Simulation summary

CaLaRh$_2$N$_2$ in P$\bar{4}$m2 was studied in DFT (r2SCAN), where its bulk modulus K equals 124 GPa.

Within r²SCAN+rVV10, BaCaMnTe$_3$ in Cmcm is found to have a minimum Mn–Te interatomic distance of 2.70 Å, a minimum Ca–Te interatomic distance of 3.12 Å and a minimum Ba–Te interatomic distance of 3.52 Å.

Within DFT (r2SCAN), a neutral gallium monovacancy (V$_{\mathrm{Ga}}$) in L21 ScPd$_2$Ga (gallium chemical potential at its upper limit) (remark: ends as Pd on Ga's site beside a vacancy of Pd) is found to have a formation energy before geometry optimization of 2.49 eV and a ΔM$_{tot}$ of 0.0 Bohr magnetons.

Within hybrid DFT (HSE06), Bi$_2$(TeO$_3$)$_3$ in P2$_1$/c is found to have a calculated bandgap of 4.3 eV.

Measurements on CdTe (F-43m) find a density of 5.85 g/cm³ (polycrystal, hot-pressed). Measurements on CdTe (zincblende, F-43m) find a band gap of 1.4 eV. Within HSEsol, CdTe in Pbca is found to have a calculated direct band gap of 1.65 eV, a crystallographic density D$_x$ of 5.58 g/cc and a decomposition energy (negative if stable) of 49 meV per atom.

Within DFT (r2SCAN), Ru$_2$AlSn in P4/mmm is found to have an unscreened plasma energy of the conduction electrons of 5.92 eV, a lowest bulk plasmon energy of 20.46 eV, a solar absorptance α$_s$ (opaque) of 47 %, a visible transmittance T$_{vis}$ at a film thickness of 10 nm of 33 %, a width of the hyperbolic region of 0.00 eV and an average imaginary part of the interband relative permittivity (800–2500 nm) of 5.9.

A dysprosium atom occupying a cadmium lattice site (Dy$_{\mathrm{Cd}}$) in MgCdTe$_2$ in I$\bar{4}$2d was studied in hybrid DFT (HSE06) (remark: further charges may be stable; 4f levels left out), where its E(1+/1-) - E$_{VBM}$ equals 2.36 eV and its E$_{CBM}$ - E(1+/1-) equals 0.09 eV.

Within r²SCAN with HSE06 band edges, interstitial H in Ba2LaSbO6 in R-3 is found to have an E(1+/1-) - E$_{VBM}$ of 3.92 eV and an E$_{CBM}$ - E(1+/1-) of 1.93 eV.